Calculated properties

| compound | space group | method | Neel temperature without 4f moments [K] | mean field temperature without 4f moments [K] | Curie Weiss temperature without 4f moments [K] | magnon bandwidth [meV] | fastest magnon speed [km/s] | slowest magnon speed [km/s] |
|---|---|---|---|---|---|---|---|---|
| Ba2HoCu3O6 | P4/mmm | r2SCAN | 218 | 376 | -330 | 451 | 140 | 7.4 |
| huntite-type ErFe3(BO3)4 | R32 | r2SCAN+U | 41 | 80 | -123 | 9.8 | 3.7 | 2.2 |
| Ba2SmCu3O6 | P4/mmm | r2SCAN | 201 | 355 | -324 | 427 | 130 | 9.0 |